Q: What does PBEsol+DMFT give for tetragonal ScTiAg₄ (P4/mmm)?
A: The electronic heat capacity coefficient γ is 18.918 mJ/(mol K²).

Q: What does PBEsol+DMFT give for D019 titanium trialuminide (TiAl3)?
A: The electronic heat capacity coefficient γ is 7.712 mJ/(mol K²).

Task: estimate the PBEsol+DMFT result for Cr2CuC (Pmmn).
Answer: electronic heat capacity coefficient γ 13.548 mJ/(mol K²)

Task: estimate the PBEsol+DMFT result for tetragonal V₆Ga₂C (I4/mmm).
Answer: electronic heat capacity coefficient γ 32.013 mJ/(mol K²)

Task: estimate the PBEsol+DMFT result for rhombohedral Mn₄GaPb₃ (R3) (keeping the Mn₄GaGe₃ lattice).
Answer: electronic heat capacity coefficient γ 110.16 mJ/(mol K²)

Q: What does PBEsol+DMFT give for orthorhombic CoNiPt₂ (Pmmm) (Pmmm-ordered, unlike-pair fraction 50%)?
A: The electronic heat capacity coefficient γ is 50.16 mJ/(mol K²).

Task: estimate the PBEsol+DMFT result for L12 NbRu3 (Pm-3m) (-1.2% uniaxial strain along [110]).
Answer: electronic heat capacity coefficient γ 12.520 mJ/(mol K²)

Task: estimate the PBEsol+DMFT result for a (112̄0)-oriented surface of hexagonal V₄AuC₂S (P6̄m2) (4.5 Å thick film).
Answer: electronic heat capacity coefficient γ 13.552 mJ/(mol K²)

Task: estimate the PBEsol+DMFT result for orthorhombic LaTiO3 (Pnma) (+0.8% uniaxial strain along [001]).
Answer: electronic heat capacity coefficient γ 13.255 mJ/(mol K²)

Q: What does PBEsol+DMFT give for tetragonal Co₄IrRhSi₂ (P4̄m2)?
A: The electronic heat capacity coefficient γ is 188.40 mJ/(mol K²).

Task: estimate the PBEsol+DMFT result for tetragonal ScV₂Al₄ (I4/mmm) (P = 8 GPa).
Answer: electronic heat capacity coefficient γ 10.010 mJ/(mol K²)

Q: What does PBEsol+DMFT give for monoclinic Sc₂FeSi₂ (C2/m)?
A: The electronic heat capacity coefficient γ is 10.050 mJ/(mol K²).